First-principles data

Interstitial oxygen (Oᵢ) in Cd₂Na₁₄O₉ (space group P-3, no. 147) was studied in r²SCAN with HSE06 band edges, where its unpaired electrons (charge +1) equals 1, its unpaired electrons (charge 0) equals 0.00 and its unpaired electrons (charge -1) equals 1. Li on Sr's site in Sr3WN4 (space group Pmn21) (site 2a at 0 0.14 0) was studied in r²SCAN with HSE06 band edges (remark: further charges may be stable), where its unpaired electrons (charge 0) equals 1 and its unpaired electrons (charge -1) equals 0.00. Interstitial H in BaAg2PdF6 (space group C2/m) was studied in r²SCAN with HSE06 band edges, where its unpaired electrons (charge +1) equals 0.00, its unpaired electrons (charge 0) equals 1 and its unpaired electrons (charge -1) equals 0.00. Within r²SCAN with HSE06 band edges, a chromium-for-copper substitution (CrCu) in Cu₂HgO₄ (space group I4₁/a, no. 88) (remark: further charges may be stable) is found to have a unpaired electrons (charge +3) of 0.00, a unpaired electrons (charge +2) of 1 and a unpaired electrons (charge +1) of 2. Co on Hg's site in Hg2BeTe3 (space group Cmc21) was studied in r²SCAN+rVV10 with HSE06 band edges, where its unpaired electrons (charge 0) equals 3 and its unpaired electrons (charge -1) equals 2. Interstitial sulfur (Sᵢ) in normal spinel magnesium indium sulfide was studied in r²SCAN with HSE06 band edges (remark: further charges may be stable), where its unpaired electrons (charge +4) equals 0.00, its unpaired electrons (charge +2) equals 0.00, its unpaired electrons (charge +1) equals 1 and its unpaired electrons (charge 0) equals 0.00. A phosphorus-for-sulfur substitution (PS) in KRbS (space group Pnma, no. 62) was studied in r²SCAN+rVV10 with HSE06 band edges, where its unpaired electrons (charge +2) equals 1, its unpaired electrons (charge 0) equals 1 and its unpaired electrons (charge -1) equals 0.00. W on Pa's site in RbPaS3 (space group Pm-3m) was studied in r²SCAN+rVV10 with HSE06 band edges, where its unpaired electrons (charge +1) equals 0.00, its unpaired electrons (charge 0) equals 1, its unpaired electrons (charge -1) equals 2 and its unpaired electrons (charge -2) equals 3. An oxygen-site vacancy (VO) in HfO₄Sr₂ (space group I4₁/acd, no. 142) (site 16d at 0 0.25 0.29) was studied in r²SCAN with HSE06 band edges (remark: further charges may be stable; The perfect crystal gains by a distortion that a defect or a carrier set off in another calculation, so it is probably unstable at 0 K, and these numbers are for the undistorted form), where its unpaired electrons (charge +2) equals 0.00, its unpaired electrons (charge +1) equals 1 and its unpaired electrons (charge 0) equals 0.00. Within r²SCAN+rVV10 with HSE06 band edges, a nitrogen-for-tellurium substitution (NTe) in Mg₂Na₁₄Te₉ (space group P-3, no. 147) (site 6g at 0.05 0.69 0.66) is found to have a unpaired electrons (charge +2) of 1, a unpaired electrons (charge +1) of 2, a unpaired electrons (charge 0) of 1 and a unpaired electrons (charge -1) of 0.00. Within r²SCAN with HSE06 band edges, a nitrogen-for-oxygen substitution (NO) in O₆P₂Pt (space group Pmna, no. 53) (site 4g at 0.25 0.35 0.25) (remark: further charges may be stable) is found to have a unpaired electrons (charge 0) of 1 and a unpaired electrons (charge -1) of 0.00. A nitrogen-site vacancy (VN) in Ca₃HfN₆Zr₂ (space group C2/m, no. 12) (site 4i at 0.17 0 0.06) was studied in r²SCAN with HSE06 band edges (remark: further charges may be stable), where its unpaired electrons (charge +3) equals 0.00 and its unpaired electrons (charge +2) equals 1.